DFT results

Calculations on hcp strontium with vdW-DF-cx yield a cell volume V of 96.04 Å³ and a number of atoms in the cell of 2.
Calculations on rhombohedral KNa(NO₃)₂ (R3̄) with r²SCAN yield a cell volume V (hexagonal axes) of 426.6 Å³ and a number of formula units Z of 3.
Calculations on WSnS2Se2 (R3m) with rVV10 yield a cell volume V (hexagonal axes) of 403.6 Å³ and a number of formula units Z of 3.
With PET-OMat-S (machine-learned potential), we obtain for trigonal Sn₇Si₅ (P3m1) a cell volume V of 351.8 Å³ and a number of atoms in the cell of 12.
With GGA-PBE, we obtain for tetragonal NaTiSb (P4/nmm) a cell volume V (Z = 2) of 149.4 Å³.
Calculations on monoclinic SnPb₇Se₄Te₄ (Pm) with rev-vdW-DF2 yield a cell volume V of 506.3 Å³ and a number of formula units Z of 1.
With SevenNet-l3i5 (machine-learned potential), we obtain for MnVAsSb (P3m1) a cell volume V of 74.47 Å³, a number of atoms in the cell of 4 and a volume per atom of 18.62 Å³.
Calculations on rhombohedral Al₃Se₃S (R3̄m) with GGA-PBEsol yield a cell volume V (hexagonal axes) of 857.5 Å³ and a number of atoms in the cell of 42.
Calculations on tetragonal K₂Mg₂PAs (P4mm) with GGA-PBEsol yield a cell volume V of 151.8 Å³ and a number of formula units Z of 1.
Calculations on tetragonal LaPSe₄ (I4₁/acd) with HSE yield a cell volume V of 2777 Å³ and a number of atoms in the cell of 96.
With r²SCAN, we obtain for orthorhombic Ga₃As₂Sb (Immm) a cell volume V of 246.3 Å³, a number of atoms in the cell of 12 and a volume per atom of 20.52 Å³.
With r²SCAN, we obtain for cubic La₃TlC (Pm3̄m) a cell volume V (Z = 1) of 144.2 Å³.
Calculations on tetragonal PrBi₂O₄Br (P4/mmm) with r²SCAN yield a cell volume V of 147.0 Å³ and a number of atoms in the cell of 8.
With MACE-MPA-0 (machine-learned potential), we obtain for tetragonal Ba₂HfNbO₆ (P4/mmm) a cell volume V of 146.3 Å³ and a number of atoms in the cell of 10.
With BEEF-vdW, we obtain for trigonal Ga₂AlAsSb₂ (P3m1) a cell volume V of 171.0 Å³, a number of formula units Z of 1 and a volume per atom of 28.50 Å³.
With r²SCAN, we obtain for tetragonal Nb₇Pt (P4/mmm) a cell volume V (Z = 1) of 140.9 Å³ and a volume per atom of 17.61 Å³.
With HSE, we obtain for tetragonal Sc₄ZrCd₅ (P4/mmm) a cell volume V of 219.5 Å³, a number of formula units Z of 1 and a volume per atom of 21.95 Å³.
With PET-OMAD-S (machine-learned potential), we obtain for trigonal InSnBi (P3m1) a cell volume V (Z = 1) of 82.76 Å³.
With rVV10, we obtain for orthorhombic ScSe₅ (Cmcm) a cell volume V (24 atoms) of 638.5 Å³.
With r2SCAN+rVV10, we obtain for hexagonal PmCd₂F₇ (P6₃/mmc) a cell volume V (Z = 2) of 257.2 Å³.
Calculations on cubic palladium diselenide (Pa3̄) with LDA yield a cell volume V of 226.1 Å³ and a number of atoms in the cell of 12.
Calculations on rocksalt burnt lime (Fm3̄m) with MACE-MPA-0 (a learned potential that was trained on PBE), at its own relaxed structure and not DFT's yield a cell volume V (8 atoms) of 112.8 Å³.
With r²SCAN, we obtain for monoclinic VMnB₂ (P2₁/m) a cell volume V of 70.24 Å³ and a number of formula units Z of 2.
With r²SCAN, we obtain for monoclinic K₄AuBr₂Cl (P2/m) a cell volume V of 281.0 Å³, a number of formula units Z of 1 and a volume per atom of 35.13 Å³.
With PET-OMAD-S (machine-learned potential), we obtain for Cu4ZrTe4 (I-42m) a cell volume V of 434.3 Å³, a number of atoms in the cell of 18 and a volume per atom of 24.13 Å³.
With MACE-MPA-0 (machine-learned potential), we obtain for PdO2 (I41/amd) a cell volume V (Z = 4) of 155.8 Å³.
With MACE-MPA-0 (machine-learned potential), we obtain for rhombohedral ordered HgS₀.₆Se₀.₄ (R3m) a cell volume V (hexagonal axes) of 860.0 Å³, a number of atoms in the cell of 30 and a volume per atom of 28.67 Å³.
With MACE-MPA-0+D3(BJ) (machine-learned potential), we obtain for orthorhombic ordered In₀.₇₅Ga₀.₂₅As₀.₇₅P₀.₂₅ (Amm2) a cell volume V (16 atoms) of 424.8 Å³.
Calculations on tetragonal Sr₂RuSnO₆ (P4/mbm) with SevenNet-0 (machine-learned potential) yield a cell volume V of 263.7 Å³, a number of atoms in the cell of 20 and a volume per atom of 13.19 Å³.
With r²SCAN, we obtain for tetragonal Y₃Zn₂In (P4/mmm) a cell volume V (6 atoms) of 143.3 Å³.
With optPBE-vdW, we obtain for tetragonal Ba₂SrNP (P4/mmm) a cell volume V (5 atoms) of 148.8 Å³ and a volume per atom of 29.76 Å³.
With PET-OMAD-S (machine-learned potential), we obtain for cubic Li₂AgAl (F4̄3m) a cell volume V (Z = 4) of 242.0 Å³.